Calculated properties

LaAs2P3 (space group P21/m, #11) / DFT-r2SCAN / cell volume 269.8 Å³ / number of atoms in the cell 12
rock-salt YS / DFT-PBEsol / cell volume (8 atoms) 162.6 Å³
BiTeOF7 (space group P-1, #2) / DFT-HSE06 / cell volume 371.8 Å³ / number of atoms in the cell 20
SrPtGaSn2 (space group Fmm2) / DFT-r2SCAN / cell volume 483.6 Å³ / number of atoms in the cell 20 / volume per atom 24.18 Å³
AlMn4Ti3 (space group Im-3m, #229) / DFT-PBEsol / cell volume (16 atoms) 203.8 Å³
Ru3ZrC (space group Pm-3m, #221) / DFT-r2SCAN / cell volume (5 atoms) 67.55 Å³ / volume per atom 13.51 Å³
Ta3YC4 (space group R-3m, #166) / DFT-PBEsol / cell volume (hexagonal axes, 24 atoms) 284.2 Å³
GeSi2O6 (space group C2) / DFT-PBE / cell volume 245.8 Å³ / number of formula units Z 2
B1 PbTe / DFT (LDA) / cell volume (Z = 4) 260.7 Å³
Al4PAs2Sb (space group Amm2, #38) / DFT-r2SCAN / cell volume 381.5 Å³ / number of formula units Z 2 / volume per atom 23.85 Å³
CaBiF7 (space group P21/m) / DFT-r2SCAN / cell volume 284.2 Å³ / number of atoms in the cell 18
AuCuI2 (space group P21/m, #11) / r²SCAN+rVV10 / cell volume 228.2 Å³ / number of formula units Z 2 / volume per atom 28.53 Å³
ZrTiCoPd (space group P4mm) / BEEF-vdW / cell volume (Z = 1) 63.80 Å³ / volume per atom 15.95 Å³
Hg4CdSe3STe (space group C2221, #20) / DFT-r2SCAN / cell volume (40 atoms) 1192 Å³
AlMn2O6 (space group P-31m, #162) / MACE-MPA-0 (machine-learned potential) / cell volume (9 atoms) 84.92 Å³ / volume per atom 9.435 Å³
PtAg (space group P4/nmm, #129) / DFT-HSE06 / cell volume 64.82 Å³ / number of atoms in the cell 4